* cesium cerium mercury sulfide Cs2CeHg2S5 (P2/c): r2SCAN+rVV10 energy above the convex hull 9 meV per atom, atomisation energy per atom 3.51 eV atom⁻¹, theoretical density 5.38 g cm⁻³, formation enthalpy with spin-orbit coupling -1.239 eV atom⁻¹
* scandium indium aluminum nitride Sc4InAlN6 (Pmm2), neutral nitrogen monovacancy (VN) (site 2 of 6), vs. pure elements, 48 atoms/cell: r2SCAN formation energy 4.34 eV
* titanium boride Ti5B6 (Cmmm): r2SCAN mean phonon frequency ⟨ω⟩ for Ti atoms 292 cm^-1, mean phonon frequency ⟨ω⟩ for B atoms 602 cm^-1
* perovskite rubidium trifluoromanganate: r2SCAN+rVV10 mean atomic volume 14.9 Å^3/atom
* Rb4V6O12(TeO6)(TeO3)2 (R-3c): r2SCAN nearest-neighbour V–O distance 1.62 Å, nearest-neighbour Te–O distance 1.91 Å, nearest-neighbour Rb–O distance 2.93 Å
* CaTeSe2 (P4/mmm): r2SCAN+rVV10 unscreened plasma energy of the conduction electrons 7.96 eV, minimum unscreened ħω_p over polarizations 7.83 eV, lowest volume plasmon energy E_p 3.60 eV, extent of the optically clear region above the plasmon energy 0.00 eV, −ε_1/ε_2 at 633 nm 12, opaque-surface solar absorptance α_sol 9 %
* ruthenium iridium oxide Ru3IrO8 (Immm), Al in dilute solid solution: r2SCAN (remark: it replaces Ru) enthalpy of dissolution per solute atom at saturation 0.61 eV, change in volume on solute incorporation -4.3 Å³ per solute atom
* indium aluminum arsenide InAl2As3 (Cc): r2SCAN+rVV10 and r2SCAN wavenumber ν̃ of the most intense IR line 354 cm^-1, infrared intensity I_IR of the strongest IR-active phonon 465 km/mol, summed IR intensity ΣI_IR 1821 km/mol, highest polar LO phonon frequency 384 cm^-1
* β-gallia (C2/m), sulfur-titanium pair (SO–TiGa): r2SCAN (remark: S_O–Ti_Ga(+5) may not be converged) metastable (+5/+4) defect level above the top of the valence band 0.42 eV
* Ta-Mo compound Ta3Mo13 (Amm2): r2SCAN ρλ product along the least favorable axis 9.90 ×10⁻¹⁶ Ω m²
* C2/c Nb2O5(001) with a P63mc AlN(10-10) overlayer, lattice match 2: r2SCAN+rVV10 work per unit area to separate the interface into two free surfaces 1.60 J m⁻², shortest distance across the interface 1.78 Å, interface dipole Δ -0.145 eV
* Rh-Ir compound Rh5Ir3 (Pmm2): r2SCAN ΔE_f -0.02 eV atom⁻¹
* InGa2Sb2P (Cmc21): r2SCAN ΔE_f -0.25 eV atom⁻¹
* Zr3S2Se4 (R3), +2% uniaxial strain along [0001]: PET-OMat-S+D3(BJ) (machine-learned potential) E(ε) − E(0) 1.335 meV per atom, σ_uniaxial (tensile > 0) 0.861 GPa
* Hg1212 (Hg1212), (001) surface, O-terminated, with Ba beneath, from the bulk band edges: r2SCAN surface IP 2.94 eV
* titanium manganese rhodium germanide TiMnRhGe (F-43m): HISS lowest zone-centre optic mode frequency (negative when imaginary) 226.3 cm^-1
* ordered Na0.5Li0.5CdF3 (R3): HSE06 calculated VBM–CBM gap 5.76 eV
* lithium mercury iodide LiHgI3 (C2/m): LDA (remark: doubtful: it includes the strain energy of another functional's geometry) ΔE_f -0.96 eV atom⁻¹
* LaPtO3 (Pbcm), (010) surface, ending in LaO2 over Pt, from the bulk band edges: r2SCAN surface electron affinity 4.76 eV
* Hf4CoAg (P4/mmm): LDA density of states N(E) averaged over approximately E_F ± 0.2 eV 0.644 states/eV per atom, largest on-site spin moment 0.000 μB
* Ru-Co-Cu compound Ru2Co3Cu5 (P-6m2): PBEsol ΔE_f 0.11 eV atom⁻¹
* CaBe2Ge2-type SmNi2As2: r2SCAN nearest-neighbour Ni–As distance 2.36 Å, nearest-neighbour Sm–Ni distance 3.11 Å
* BaCuSF (P4/nmm), Pm on Cu's site, in the growth that favours it most: r2SCAN with HSE06 band edges (remark: further charges may be stable) energy of defect formation with the Fermi level at the gap centre 4.86 eV
* Fe-Pt-Ag compound Fe3Pt4Ag (P4/mmm): r2SCAN nearest-neighbour Fe–Pt distance 2.63 Å, shortest Ag–Ag bond length 2.76 Å